Computed values

PdAu6Al (Amm2)
functional: DFT-r2SCAN
bulk modulus K: 152 GPa

Nb2Cr3C2 (C2/m)
functional: DFT-PBEsol
polycrystalline transverse sound velocity: 4.175 km/s
Debye temperature from elastic constants: 628.1 K

Ba2Pd2In (C2/c)
functional: DFT-r2SCAN
elastic constant C44: 18.7 GPa
elastic constant C55: 20.6 GPa
elastic constant C66: 17.3 GPa
elastic constant C15: -3.7 GPa
elastic constant C25: 2.7 GPa
elastic constant C35: -0.7 GPa

C8HCsN4O2 (P-1)
functional: r2SCAN and r2SCAN+rVV10
optical permittivity ε_opt: 3.04
lattice contribution to the static dielectric constant: 1.82
index of refraction: 1.74
birefringence δ: 0.494
sub-gap reflectivity R: 0.073
αel: 21.9 Å³ per formula unit

Ga3O4F (Pnnm)
functional: DFT-r2SCAN
formation energy: -2.09 eV per atom

Rb2KHgF6 (P-1)
functional: DFT-r2SCAN
300 K effective density of valence-band states NV: 5.9e+20 cm^-3
VB1–VB2 splitting in the spin channel of the VBM: 0.81 eV
energy distance to the opposite-spin VBM: 0.16 eV

SnGeMoO6 (P42nm)
functional: DFT-HSE06
calculated bandgap energy: 1.88 eV

UP2S7 (Fddd), (111) surface plane, outermost layer 2 S, subsurface S, from the bulk band edges
functional: r2SCAN+rVV10
surface ionisation energy: 6.12 eV